First-principles data

When BaS2O7 (Imm2, #44) is calculated with hybrid DFT (HSE06), the unit-cell volume is 354.0 Å³, the number of atoms in the cell is 20 and the volume per atom is 17.70 Å³.
When SrMgScPt2 (F222, #22) is calculated with MACE-MPA-0 (machine-learned potential), the cell volume V (20 atoms) is 459.5 Å³ and the volume per atom is 22.98 Å³.
When AuAlSe2 (P-3m1) is calculated with DFT (r2SCAN), the unit cell volume is 80.60 Å³ and the number of atoms in the cell is 4.
We ran DFT (r2SCAN) on ScTi4N6 (Cmcm) and found that its unit cell volume (Z = 4) is 443.5 Å³.
When IrPt2 (P-3m1, #164) is calculated with PET-OMAD-S (machine-learned potential), the unit cell volume (3 atoms) is 44.07 Å³.
When bytízite (Cu3SbSe3) is calculated with DFT-PBE, the unit cell volume (Z = 4) is 596.7 Å³.
When Cd3F2Br4 (I4/mmm, #139) is calculated with PET-MAD-S 1.6 (machine-learned potential), the unit cell volume (Z = 2) is 541.1 Å³ and the volume per atom is 30.06 Å³.
When Li5Mg2Ag5 (C2/m, #12) is calculated with DFT (r2SCAN), the unit-cell volume (24 atoms) is 403.2 Å³ and the volume per atom is 16.80 Å³.
We ran r2SCAN+rVV10 on RbGdIn7Ga3Te12 (C2, #5) and found that its volume of the unit cell (Z = 2) is 1554 Å³.
When GdAg7TiV7O8F32 (P1, #1) is calculated with DFT (r2SCAN), the conventional cell volume is 724.6 Å³, the number of atoms in the cell is 56 and the volume per atom is 12.94 Å³.
We ran SevenNet-0+D3(BJ) (machine-learned potential) on CSe2 (R-3m) and found that its cell volume (hexagonal axes) is 279.3 Å³ and its number of formula units Z is 3.
When ScYGaN3 (C2/c) is calculated with DFT-PBE, the volume of the conventional unit cell is 293.1 Å³, the number of formula units Z is 4 and the volume per atom is 12.21 Å³.
When Ru7RhSi8 (Pm-3m, #221) is calculated with DFT (r2SCAN), the volume of the conventional unit cell is 199.2 Å³ and the number of atoms in the cell is 16.
When AuCu3-type YTl3 (Pm-3m, #221) is calculated with PBEsol+U, the unit cell volume (4 atoms) is 102.2 Å³.
When chalcopyrite AgAlTe2 is calculated with vdW-DF-cx, the cell volume V (16 atoms) is 483.7 Å³.
We ran DFT (r2SCAN) on Ba2Cu3Au (Fmmm) and found that its conventional cell volume (48 atoms) is 1227 Å³.
We ran DFT (r2SCAN) on full-Heusler Rh2FeSn (Fm-3m, #225) and found that its conventional cell volume is 240.2 Å³ and its number of atoms in the cell is 16.
When W2Mo2SeSTe6 (Pm, #6) is calculated with DFT (LDA), the unit cell volume is 277.0 Å³, the number of atoms in the cell is 12 and the volume per atom is 23.08 Å³.
We ran rev-vdW-DF2 on CsTmS2 (R-3m) and found that its unit cell volume (hexagonal axes) is 332.5 Å³, its number of atoms in the cell is 12 and its volume per atom is 27.71 Å³.
We ran r2SCAN+D4 on Al7SbC32N16H32Br24 (C2, #5) and found that its volume of the unit cell (Z = 2) is 3521 Å³.
When Pt4Co4Ga (I4/mmm, #139) is calculated with HSEsol, the unit cell volume (18 atoms) is 245.2 Å³ and the volume per atom is 13.62 Å³.
When Mg4Ge2SnSiN8 (P1, #1) is calculated with PET-MAD-S 1.6 (machine-learned potential), the unit cell volume (16 atoms) is 191.9 Å³ and the volume per atom is 11.99 Å³.
When ScGaAlN3 (P3m1, #156) is calculated with DFT-PBEsol, the conventional cell volume (Z = 1) is 57.83 Å³.
We ran LAK on Ba4As (Pm-3m) and found that its unit cell volume (5 atoms) is 291.3 Å³.